DFT results

When a dilute Ir solute in epsilon-Cu3Sn in Pmmn is calculated with r2SCAN meta-GGA (remark: it replaces Cu), the heat of solution at saturation is 0.79 eV and the change of volume is 2.5 Å³ per solute atom.

We ran r2SCAN meta-GGA on a dilute solid solution of zirconium in D03 Ta3W (remark: it replaces W) and found that its heat of solution at saturation is 0.60 eV and its change of volume is 6.6 Å³ per solute atom.

We ran r2SCAN meta-GGA on a dilute As solute in MnGe in P213 (remark: it replaces Ge) and found that its heat of solution at saturation is 0.48 eV and its change of volume is 2.1 Å³ per solute atom.

We ran r2SCAN meta-GGA on a dilute solid solution of tin in Cu3Au-type Mn3Ge (remark: it replaces Ge) and found that its heat of solution at saturation is 0.21 eV and its change of volume is 10.3 Å³ per solute atom.

We ran r2SCAN meta-GGA on a dilute solid solution of silicon in L12 FeNi3 in Pm-3m (remark: it replaces Fe) and found that its heat of solution at saturation is 0.30 eV and its change of volume is -1.5 Å³ per solute atom.

We ran r2SCAN meta-GGA on a dilute solid solution of palladium in Ti2AlC MAX phase in P63/mmc (remark: it replaces Al) and found that its heat of solution at saturation is 1.23 eV and its change of volume is -2.0 Å³ per solute atom.

When a dilute solid solution of copper in orthorhombic TiRu3O8 in Immm is calculated with r2SCAN meta-GGA (remark: it replaces Ti), the heat of solution at saturation is 0.38 eV, the change of volume is -0.6 Å³ per solute atom and the solute moment is 0.7 μB.

When a dilute Cu solute in TmMn12 in I-4m2 is calculated with r2SCAN meta-GGA (remark: it replaces Mn), the heat of solution at saturation is 0.14 eV and the change of volume is -3.2 Å³ per solute atom.

We ran r2SCAN meta-GGA on a dilute Ru solute in SrCuSn2 in Cmcm (remark: it replaces Cu) and found that its heat of solution at saturation is 0.24 eV and its change of volume is 0.9 Å³ per solute atom.

We ran r2SCAN meta-GGA on a dilute Mg solute in epsilon-Ag3Sn in Pmmn (remark: it replaces Sn) and found that its heat of solution at saturation is 0.02 eV and its change of volume is -5.6 Å³ per solute atom.

We ran r2SCAN meta-GGA on a dilute solid solution of barium in luberoite (Pt5Se4) (remark: it replaces Se) and found that its heat of solution at saturation is 3.33 eV and its change of volume is 18.4 Å³ per solute atom.

We ran r2SCAN meta-GGA on a dilute solid solution of silicon in alpha-Nb2C in Pnma (remark: it replaces C) and found that its heat of solution at saturation is 3.20 eV and its change of volume is 11.4 Å³ per solute atom.

When a dilute solid solution of tellurium in cubic CaAu3Ga in Pa-3 is calculated with r2SCAN meta-GGA (remark: it replaces Au), the heat of solution at saturation is 1.79 eV and the change of volume is 14.7 Å³ per solute atom.

We ran r2SCAN meta-GGA on a dilute solid solution of antimony in hexagonal ZrMn6Ge6 in P6/mmm (remark: it replaces Ge) and found that its heat of solution at saturation is 0.46 eV, its change of volume is 7.0 Å³ per solute atom and its solute moment is 0.1 μB.

When a dilute solid solution of tungsten in hexagonal Ti2AlN in P63/mmc is calculated with r2SCAN meta-GGA (remark: it replaces Al), the heat of solution at saturation is 0.73 eV and the change of volume is -0.6 Å³ per solute atom.

When a dilute solid solution of gallium in tetragonal Ta3Ge in I-4 is calculated with r2SCAN meta-GGA (remark: it replaces Ge), the heat of solution at saturation is 0.17 eV and the change of volume is 0.4 Å³ per solute atom.

We ran r2SCAN meta-GGA on a dilute solid solution of vanadium in cubic ScCo3C in Pm-3m (remark: it replaces Co) and found that its heat of solution at saturation is 0.82 eV, its change of volume is 3.9 Å³ per solute atom and its solute moment is 1.0 μB.

When a dilute solid solution of ruthenium in tetragonal SrAl4 in I4/mmm is calculated with r2SCAN meta-GGA (remark: it replaces Al), the heat of solution at saturation is 0.97 eV, the change of volume is -13.1 Å³ per solute atom and the strongest binding with a neighbouring vacancy is 0.01 eV.